Calculated properties

ZrGe3O8 (Immm)
functional: rigid-ion Morse (force field)
volume of the unit cell: 247.1 Å³
number of formula units Z: 2
volume per atom: 10.30 Å³

LuMgNS (P4/mmm)
functional: LAK
volume of the unit cell (4 atoms): 63.01 Å³

SnGe2SiO8 (Immm)
functional: MACE-MPA-0 (machine-learned potential)
volume of the unit cell: 478.4 Å³
number of formula units Z: 4

Bi2AlSr (P4/mmm)
functional: r2SCAN
volume of the unit cell: 118.3 Å³
number of formula units Z: 1

SnGeSe4 (P-3m1)
functional: PBE+D3(BJ)
volume of the unit cell: 142.5 Å³
number of atoms in the cell: 6
volume per atom: 23.74 Å³

HgCdSe2 (I-42d)
functional: HISS
volume of the unit cell (16 atoms): 458.5 Å³
volume per atom: 28.66 Å³

κ-AlFe3C
functional: PET-OMat-S (machine-learned potential)
volume of the unit cell: 52.10 Å³
number of atoms in the cell: 5

InLi4SbO6 (C2)
functional: r2SCAN
volume of the unit cell (Z = 2): 240.5 Å³
volume per atom: 10.02 Å³

Ga2AlB2As5 (P1)
functional: MACE-MPA-0 (machine-learned potential)
volume of the unit cell (Z = 2): 388.3 Å³

Ga2AlInO6 (R3)
functional: MACE-MPA-0 (machine-learned potential)
volume of the unit cell (hexagonal axes): 312.1 Å³
number of formula units Z: 3

Co3RuNi4Si4 (P-1)
functional: r2SCAN
volume of the unit cell: 261.2 Å³
number of formula units Z: 2
volume per atom: 10.88 Å³

β-brass (ZnCu) (Pm-3m)
functional: PBE
volume of the unit cell: 26.15 Å³
number of formula units Z: 1
volume per atom: 13.07 Å³

TiMg (Pm-3m)
functional: EAM (force field)
volume of the unit cell (2 atoms): 39.30 Å³

MnCr2GeS6 (R3)
functional: r2SCAN
volume of the unit cell (hexagonal axes): 531.9 Å³
number of atoms in the cell: 30
volume per atom: 17.73 Å³

AlMnCr (I4mm)
functional: MACE-MPA-0 (machine-learned potential)
volume of the unit cell (6 atoms): 73.10 Å³

Hf2Lu2O5Se2 (I4/mmm)
functional: r2SCAN
volume of the unit cell (Z = 2): 369.2 Å³
volume per atom: 16.78 Å³